First-principles data

When SnAgNaCl4 (Imma) is calculated with r2SCAN+rVV10, the cell volume V is 745.6 Å³ and the number of atoms in the cell is 28.

When In3Ag6Nb2Ta (Cmmm) is calculated with HISS, the cell volume V (Z = 2) is 443.6 Å³ and the volume per atom is 18.48 Å³.

When AlB2 (P6/mmm) is calculated with r²SCAN, the cell volume V is 25.30 Å³ and the number of atoms in the cell is 3.

We ran PBEsol on Cs3O4F (I4/mmm) and found that its cell volume V is 374.3 Å³, its number of formula units Z is 2 and its volume per atom is 23.40 Å³.

We ran HSE06 on Cu4Ni3Co (Cmm2) (remark: doubtful: the cell isn't fully relaxed) and found that its cell volume V (Z = 2) is 190.4 Å³ and its volume per atom is 11.90 Å³.

When bcc W is calculated with LDA, the cell volume V (2 atoms) is 30.78 Å³ and the volume per atom is 15.39 Å³.

We ran PBEsol on Ag2RuO6As (P-1) and found that its cell volume V is 259.2 Å³ and its number of formula units Z is 2.

We ran r2SCAN+rVV10 on Hg3Na2S4 (Ibam) and found that its cell volume V is 856.4 Å³ and its number of atoms in the cell is 36.

When Be4OF6 (P2_1) is calculated with r²SCAN, the cell volume V (22 atoms) is 209.0 Å³.

When CsCl-type AlPd is calculated with CHGNet 0.3.0 (machine-learned potential), the cell volume V is 29.12 Å³ and the number of formula units Z is 1.

When NbSi3CGe3 (Amm2) is calculated with PBEsol, the cell volume V is 246.7 Å³ and the number of atoms in the cell is 16.

When SrIr2SnSb (P4/nmm) is calculated with r²SCAN, the cell volume V (10 atoms) is 219.2 Å³.

When GaAuLa4 (P4/mmm) is calculated with r2SCAN+SOC, the cell volume V is 177.2 Å³ and the number of atoms in the cell is 6.

We ran LDA on Pt2HfS5Se (P3m1) and found that its cell volume V is 167.7 Å³ and its number of atoms in the cell is 9.

When MgNa2H4 (I4/mmm) is calculated with WC, the cell volume V is 171.4 Å³ and the number of formula units Z is 2.

We ran SCAN on SnAg (Cmmm) and found that its cell volume V is 283.7 Å³ and its number of atoms in the cell is 12.

When Mn2BeF6 (Pnma) is calculated with r2SCAN+U, the cell volume V (Z = 4) is 399.6 Å³.

When In3Ga2As2Bi3 (R3m) is calculated with HSE06, the cell volume V (hexagonal axes) is 952.7 Å³ and the number of atoms in the cell is 30.

When WTa2N3 (Amm2) is calculated with optB86b-vdW, the cell volume V is 127.4 Å³, the number of atoms in the cell is 12 and the volume per atom is 10.62 Å³.

When ZnZrSc2 (P4/mmm) is calculated with HSE06, the cell volume V (4 atoms) is 86.15 Å³.

We ran PBEsol on NaNCO (R-3) and found that its cell volume V (hexagonal axes, 72 atoms) is 1305 Å³.

We ran r2SCAN+D3(BJ) on MoW2Se6 (P-6m2) and found that its cell volume V (Z = 1) is 190.1 Å³.

We ran SevenNet-l3i5 (machine-learned potential) on Nb6PbSe16 (Amm2) and found that its cell volume V is 1246 Å³ and its number of formula units Z is 2.

We ran r2SCAN+SOC on Nb3Sc (P6_3/mmc) and found that its cell volume V is 158.2 Å³, its number of formula units Z is 2 and its volume per atom is 19.77 Å³.

We ran r2SCAN+U on TiO2 (P-31m) and found that its cell volume V (Z = 3) is 92.07 Å³ and its volume per atom is 10.23 Å³.

We ran r²SCAN on ReNaO3 (Pm-3m) and found that its cell volume V (5 atoms) is 56.65 Å³.

When Co5Ir4 (I4/mmm) is calculated with r²SCAN, the cell volume V is 224.5 Å³, the number of formula units Z is 2 and the volume per atom is 12.47 Å³.

When Ni2YGeP (I4mm) is calculated with HSE06, the cell volume V is 148.0 Å³, the number of atoms in the cell is 10 and the volume per atom is 14.80 Å³.

When Ge4As2Te7 (R3m) is calculated with r2SCAN+D4, the cell volume V (hexagonal axes, 39 atoms) is 1071 Å³.

When NbMnCa2O6 (P1) is calculated with r²SCAN, the cell volume V is 465.6 Å³, the number of formula units Z is 4 and the volume per atom is 11.64 Å³.

We ran PBEsol on Rb2TeCl2Br4 (I4/m) and found that its cell volume V is 590.0 Å³ and its number of atoms in the cell is 18.

We ran PET-OMat-S (machine-learned potential) on ZnNiLu2 (Fm-3m) and found that its cell volume V (Z = 4) is 309.2 Å³ and its volume per atom is 19.32 Å³.